When Nb$_2$TaCN$_2$ (P3m1) is calculated with PET-MAD-S 1.6 (machine-learned potential), the B$_0$ is 263 GPa.
When NaZnP (P4/nmm) is calculated with DFT-PBEsol, the B$_0$ is 49 GPa.